Computed values

With r2SCAN, we obtain for orthorhombic NiPt2Si (Fmmm) a convex hull distance ΔE_hull of 72 meV/atom, a cohesive energy of the solid of 5.68 eV/atom, a DOS at the Fermi level of 0.26 per eV per atom, a Sommerfeld constant without mass enhancement of 2.44 mJ/(mol K²), a mass per unit volume of 14.9 g/cm3 and a DFT+SOC formation energy of -0.490 eV/atom.

Calculations on tetragonal Al2Cu2La (I4/mmm) with r2SCAN yield a convex hull distance ΔE_hull of 66 meV/atom, a cohesive energy of the solid of 4.15 eV/atom, a DOS at the Fermi level of 0.57 per eV per atom, a Sommerfeld constant without mass enhancement of 6.65 mJ/(mol K²) and a mass per unit volume of 5.61 g/cm3.

Calculations on CrRu5 (Cm) with r2SCAN yield a convex hull distance ΔE_hull of 34 meV/atom, a cohesive energy of the solid of 5.79 eV/atom, a DOS at the Fermi level of 0.79 per eV per atom, a Sommerfeld constant without mass enhancement of 11.16 mJ/(mol K²) and a mass per unit volume of 11.52 g/cm3.

With r2SCAN, we obtain for tetragonal In4Ca9H (I4/m) a convex hull distance ΔE_hull of 8 meV/atom, a cohesive energy of the solid of 2.66 eV/atom, a DOS at the Fermi level of 0.68 per eV per atom, a Sommerfeld constant without mass enhancement of 22.5 mJ/(mol K²) and a mass per unit volume of 3.25 g/cm3.

Calculations on Cu3RuF8 (C2) with r2SCAN yield a convex hull distance ΔE_hull of 133 meV/atom, a cohesive energy of the solid of 3.74 eV/atom, a DOS at the Fermi level of 0.18 per eV per atom, a Sommerfeld constant without mass enhancement of 5.2 mJ/(mol K²) and a mass per unit volume of 4.64 g/cm3.

With r2SCAN, we obtain for orthorhombic In3GeO6 (Cmc2_1) a convex hull distance ΔE_hull of 131 meV/atom, a cohesive energy of the solid of 4.48 eV/atom, a DOS at the Fermi level of 0.10 per eV per atom, a Sommerfeld constant without mass enhancement of 2.3 mJ/(mol K²) and a mass per unit volume of 6.58 g/cm3.

With r2SCAN, we obtain for tetragonal Ru5Zr2HfSi2 (P4/mbm) a convex hull distance ΔE_hull of 0.0 meV/atom, a cohesive energy of the solid of 6.68 eV/atom, a DOS at the Fermi level of 0.19 per eV per atom, a Sommerfeld constant without mass enhancement of 4.5 mJ/(mol K²), a mass per unit volume of 9.76 g/cm3 and a DFT+SOC formation energy of -0.827 eV/atom.

With r2SCAN, we obtain for orthorhombic Cu2Mg4Ca (Cmmm) a convex hull distance ΔE_hull of 78 meV/atom, a cohesive energy of the solid of 2.43 eV/atom, a DOS at the Fermi level of 0.43 per eV per atom, a Sommerfeld constant without mass enhancement of 7.07 mJ/(mol K²) and a mass per unit volume of 2.98 g/cm3.

Measurements on Fe3Al (Fm-3m) find a density of 6720 kg/m³ (DO3, nominal Fe3Al, alloy listed with about 2.5 wt% Cr and 1 wt% Nb). Calculations on Fe3Al (Fm-3m) with r2SCAN yield a convex hull distance ΔE_hull of 41 meV/atom, a cohesive energy of the solid of 4.54 eV/atom, a DOS at the Fermi level of 1.13 per eV per atom, a Sommerfeld constant without mass enhancement of 10.64 mJ/(mol K²) and a mass per unit volume of 6.67 g/cm3.

Calculations on tetragonal ZnIr2Ru (P4/mmm) with r2SCAN yield a convex hull distance ΔE_hull of 27 meV/atom, a cohesive energy of the solid of 5.62 eV/atom, a DOS at the Fermi level of 0.63 per eV per atom, a Sommerfeld constant without mass enhancement of 5.88 mJ/(mol K²), a mass per unit volume of 16.55 g/cm3 and a DFT+SOC formation energy of -0.120 eV/atom.

Calculations on monoclinic PaCe2K3S6 (C2/m) with r2SCAN+rVV10 yield a convex hull distance ΔE_hull of 34 meV/atom, a cohesive energy of the solid of 5.06 eV/atom, a DOS at the Fermi level of 0.54 per eV per atom, a Sommerfeld constant without mass enhancement of 15.2 mJ/(mol K²), a mass per unit volume of 4.15 g/cm3 and a DFT+SOC formation energy of -1.979 eV/atom.

With r2SCAN, we obtain for trigonal AlGa8Zn6 (P-31m) a convex hull distance ΔE_hull of 128 meV/atom, a cohesive energy of the solid of 2.21 eV/atom, a DOS at the Fermi level of 0.31 per eV per atom, a Sommerfeld constant without mass enhancement of 11.1 mJ/(mol K²) and a mass per unit volume of 6.11 g/cm3.

Calculations on monoclinic Y6C2NS3 (C2/m) with r2SCAN yield a convex hull distance ΔE_hull of 5 meV/atom, a cohesive energy of the solid of 6.22 eV/atom, a DOS at the Fermi level of 0.16 per eV per atom, a Sommerfeld constant without mass enhancement of 4.6 mJ/(mol K²) and a mass per unit volume of 4.98 g/cm3.

Calculations on orthorhombic PdTh2Pm (Cmcm) with r2SCAN (remark: 4f levels left out) yield a convex hull distance ΔE_hull of 36 meV/atom, a DOS at the Fermi level of 1.01 per eV per atom, a Sommerfeld constant without mass enhancement of 9.52 mJ/(mol K²), a mass per unit volume of 10.29 g/cm3 and a DFT+SOC formation energy of -0.390 eV/atom.

Calculations on tetragonal Pd12Zr3Sc (P4/mmm) with r2SCAN yield a convex hull distance ΔE_hull of 0.0 meV/atom, a cohesive energy of the solid of 5.26 eV/atom, a DOS at the Fermi level of 0.09 per eV per atom, a Sommerfeld constant without mass enhancement of 3.2 mJ/(mol K²) and a mass per unit volume of 10.42 g/cm3.

Calculations on cubic Al2CuPd (Fm-3m) with r2SCAN yield a convex hull distance ΔE_hull of 23 meV/atom, a cohesive energy of the solid of 4.36 eV/atom, a DOS at the Fermi level of 0.20 per eV per atom, a Sommerfeld constant without mass enhancement of 1.84 mJ/(mol K²) and a mass per unit volume of 6.84 g/cm3.

With r2SCAN+rVV10, we obtain for tetragonal ordered Ba0.5Ca0.5RhGe (P4mm) a convex hull distance ΔE_hull of 24 meV/atom, a cohesive energy of the solid of 4.80 eV/atom, a DOS at the Fermi level of 0.52 per eV per atom, a Sommerfeld constant without mass enhancement of 3.69 mJ/(mol K²) and a mass per unit volume of 6.12 g/cm3.

Calculations on tetragonal IrRh3Ca2Ge4 (P-4m2) with r2SCAN yield a convex hull distance ΔE_hull of 0.0 meV/atom, a cohesive energy of the solid of 5.15 eV/atom, a DOS at the Fermi level of 0.27 per eV per atom, a Sommerfeld constant without mass enhancement of 6.3 mJ/(mol K²), a mass per unit volume of 8.09 g/cm3 and a DFT+SOC formation energy of -0.831 eV/atom.

Calculations on monoclinic Zr4MgTe8 (C2/m) with r2SCAN+rVV10 yield a convex hull distance ΔE_hull of 4 meV/atom, a cohesive energy of the solid of 4.58 eV/atom, a DOS at the Fermi level of 0.40 per eV per atom, a Sommerfeld constant without mass enhancement of 12.2 mJ/(mol K²), a mass per unit volume of 6.13 g/cm3 and a DFT+SOC formation energy of -1.052 eV/atom.

With r2SCAN, we obtain for Rh2IrZn (Cm) a convex hull distance ΔE_hull of 66 meV/atom, a cohesive energy of the solid of 5.03 eV/atom, a DOS at the Fermi level of 0.97 per eV per atom, a Sommerfeld constant without mass enhancement of 9.16 mJ/(mol K²), a mass per unit volume of 13.97 g/cm3 and a DFT+SOC formation energy of -0.171 eV/atom.

With r2SCAN, we obtain for orthorhombic PtSc3 (Cmcm) a convex hull distance ΔE_hull of 52 meV/atom, a cohesive energy of the solid of 5.17 eV/atom, a DOS at the Fermi level of 0.90 per eV per atom, a Sommerfeld constant without mass enhancement of 8.44 mJ/(mol K²), a mass per unit volume of 6.28 g/cm3 and a DFT+SOC formation energy of -0.732 eV/atom.

With r2SCAN, we obtain for orthorhombic ZnAu2Ca3 (Pnma) a convex hull distance ΔE_hull of 19 meV/atom, a cohesive energy of the solid of 3.08 eV/atom, a DOS at the Fermi level of 0.60 per eV per atom, a Sommerfeld constant without mass enhancement of 8.52 mJ/(mol K²), a mass per unit volume of 6.22 g/cm3 and a DFT+SOC formation energy of -0.668 eV/atom.

Calculations on cubic Au4Pd4Ba3 (I-43m) with r2SCAN yield a convex hull distance ΔE_hull of 62 meV/atom, a cohesive energy of the solid of 3.91 eV/atom, a DOS at the Fermi level of 0.15 per eV per atom, a Sommerfeld constant without mass enhancement of 3.8 mJ/(mol K²), a mass per unit volume of 9.74 g/cm3 and a DFT+SOC formation energy of -0.610 eV/atom.

Calculations on orthorhombic Ga5Co6Ti (Cmmm) with r2SCAN yield a convex hull distance ΔE_hull of 5 meV/atom, a cohesive energy of the solid of 4.23 eV/atom, a DOS at the Fermi level of 0.28 per eV per atom, a Sommerfeld constant without mass enhancement of 7.8 mJ/(mol K²) and a mass per unit volume of 8.74 g/cm3.